Simulation summary

La1 O4 Y1 in #1 by r²SCAN0 (remark: doubtful: it includes the strain energy of another functional's geometry) => energy relative to the composition-weighted average of LaO2 and YO2 in their Amm2 forms 14.30 meV atom⁻¹